DFT results

Within r2SCAN+rVV10, a-Si$_{35}$Ge$_{29}$Se$_{36}$ (remark: a learned potential made the glass) is found to have a vibrational entropy at 300 K of 3.81 k_B per atom and a vibrational zero-point energy of 40.0 meV/atom.